Sn3CaTe4 [I4/mmm, no. 139] by r²SCAN+rVV10 -> ratio of bulk to shear moduli (K/G) 1.66, longitudinal speed of sound 3.74 km s⁻¹, v_t 2.16 km s⁻¹, mean sound velocity v_m 2.40 km s⁻¹, Θ_D 225 K, minimum lattice thermal conductivity 0.45 W/(m K)
Zn6Pt4La [P-6m2, no. 187] by r2SCAN meta-GGA (remark: metallic, and in good metals electrons carry most of the heat) -> ratio of bulk to shear moduli (K/G) 4.22, longitudinal speed of sound 3.88 km s⁻¹, v_t 1.65 km s⁻¹, mean sound velocity v_m 1.86 km s⁻¹, Θ_D 216 K, minimum lattice thermal conductivity 0.61 W/(m K)
Ga2AuAgTe4 [I-4, no. 82] by r²SCAN+rVV10 -> ratio of bulk to shear moduli (K/G) 2.79, longitudinal speed of sound 3.44 km s⁻¹, v_t 1.70 km s⁻¹, mean sound velocity v_m 1.91 km s⁻¹, Θ_D 183 K, minimum lattice thermal conductivity 0.40 W/(m K)
CdPdGd [P-62m, no. 189] by r2SCAN meta-GGA (remark: metallic, and in good metals electrons carry most of the heat) -> ratio of bulk to shear moduli (K/G) 3.29, longitudinal speed of sound 3.60 km s⁻¹, v_t 1.67 km s⁻¹, mean sound velocity v_m 1.88 km s⁻¹, Θ_D 200 K, minimum lattice thermal conductivity 0.49 W/(m K)
In2MgLa2 [C2/m, no. 12] by r2SCAN meta-GGA (remark: metallic, and in good metals electrons carry most of the heat) -> ratio of bulk to shear moduli (K/G) 1.77, longitudinal speed of sound 3.82 km s⁻¹, v_t 2.17 km s⁻¹, mean sound velocity v_m 2.41 km s⁻¹, Θ_D 230 K, minimum lattice thermal conductivity 0.47 W/(m K)
Sr2NiRh [R3m] by r²SCAN+rVV10 (remark: metallic, and in good metals electrons carry most of the heat) -> ratio of bulk to shear moduli (K/G) 2.50, longitudinal speed of sound 3.07 km s⁻¹, v_t 1.57 km s⁻¹, mean sound velocity v_m 1.76 km s⁻¹, Θ_D 168 K, minimum lattice thermal conductivity 0.36 W/(m K)
CaSiO3 [C2/m, no. 12] by r2SCAN meta-GGA -> ratio of bulk to shear moduli (K/G) 1.85, longitudinal speed of sound 6.85 km s⁻¹, v_t 3.84 km s⁻¹, mean sound velocity v_m 4.27 km s⁻¹, Θ_D 554 K, minimum lattice thermal conductivity 1.5 W/(m K) [experimental value: CaSiO3 (wollastonite, P-1): longitudinal speed of sound 7.48 km/s, transverse speed of sound 4.26 km/s, Debye temperature 594 K (from elastic constants)]
PtNbTa6 [Amm2, no. 38] by r2SCAN meta-GGA (remark: metallic, and in good metals electrons carry most of the heat) -> ratio of bulk to shear moduli (K/G) 3.74, longitudinal speed of sound 4.20 km s⁻¹, v_t 1.86 km s⁻¹, mean sound velocity v_m 2.10 km s⁻¹, Θ_D 241 K, minimum lattice thermal conductivity 0.66 W/(m K)
AlZn3Pd4Sr2 [P-4m2, no. 115] by r2SCAN meta-GGA (remark: metallic, and in good metals electrons carry most of the heat) -> ratio of bulk to shear moduli (K/G) 3.60, longitudinal speed of sound 4.03 km s⁻¹, v_t 1.81 km s⁻¹, mean sound velocity v_m 2.05 km s⁻¹, Θ_D 226 K, minimum lattice thermal conductivity 0.59 W/(m K)
Ga2Ca6O [P2_1/c, no. 14] by r2SCAN meta-GGA (remark: metallic, and in good metals electrons carry most of the heat) -> ratio of bulk to shear moduli (K/G) 1.76, longitudinal speed of sound 4.36 km s⁻¹, v_t 2.48 km s⁻¹, mean sound velocity v_m 2.75 km s⁻¹, Θ_D 275 K, minimum lattice thermal conductivity 0.58 W/(m K)
Ga2Pd2MgLa [P-3m1, no. 164] by r2SCAN meta-GGA (remark: metallic, and in good metals electrons carry most of the heat) -> ratio of bulk to shear moduli (K/G) 2.63, longitudinal speed of sound 4.30 km s⁻¹, v_t 2.16 km s⁻¹, mean sound velocity v_m 2.42 km s⁻¹, Θ_D 266 K, minimum lattice thermal conductivity 0.66 W/(m K)
Ca5Sr3Te8 [R-3m, no. 166] by r²SCAN+rVV10 -> ratio of bulk to shear moduli (K/G) 1.55, longitudinal speed of sound 4.03 km s⁻¹, v_t 2.37 km s⁻¹, mean sound velocity v_m 2.63 km s⁻¹, Θ_D 242 K, minimum lattice thermal conductivity 0.47 W/(m K)
AuAgCuPt [P4mm, no. 99] by r2SCAN meta-GGA (remark: metallic, and in good metals electrons carry most of the heat) -> ratio of bulk to shear moduli (K/G) 3.61, longitudinal speed of sound 3.82 km s⁻¹, v_t 1.72 km s⁻¹, mean sound velocity v_m 1.94 km s⁻¹, Θ_D 232 K, minimum lattice thermal conductivity 0.65 W/(m K)
Ag6SiF12 [R-3, no. 148] by r2SCAN meta-GGA (remark: metallic, and in good metals electrons carry most of the heat) -> ratio of bulk to shear moduli (K/G) 9.34, longitudinal speed of sound 3.56 km s⁻¹, v_t 1.09 km s⁻¹, mean sound velocity v_m 1.24 km s⁻¹, Θ_D 152 K, minimum lattice thermal conductivity 0.54 W/(m K)
Ta4FeGa [P4/mcc] by r2SCAN meta-GGA (remark: metallic, and in good metals electrons carry most of the heat) -> ratio of bulk to shear moduli (K/G) 1.72, longitudinal speed of sound 4.99 km s⁻¹, v_t 2.86 km s⁻¹, mean sound velocity v_m 3.17 km s⁻¹, Θ_D 372 K, minimum lattice thermal conductivity 0.92 W/(m K)
Rh2Sr8P [C2/m, no. 12] by r2SCAN meta-GGA (remark: metallic, and in good metals electrons carry most of the heat) -> ratio of bulk to shear moduli (K/G) 2.22, longitudinal speed of sound 3.25 km s⁻¹, v_t 1.73 km s⁻¹, mean sound velocity v_m 1.93 km s⁻¹, Θ_D 168 K, minimum lattice thermal conductivity 0.32 W/(m K)